Simulation summary

At the r2SCAN+rVV10 with HSE06 band edges level, the point defect P(Al) in In7AlP8 (F-43m, cubic) shows an E_ZPL (hole capture, initial charge 0) of 0.95 eV, a relaxation energy E_rel (hole capture, initial charge 0) of 0.21 eV, an average phonon energy for hole capture in charge state 0 of 29 meV, a lower bound on the Huang–Rhys factor S for hole capture in charge state 0 of 7.2, a ΔE_b (classical, nonradiative hole capture, q = 0) of 0.67 eV and a PL peak position for radiative hole capture by the 0 charge state of 0.75 eV.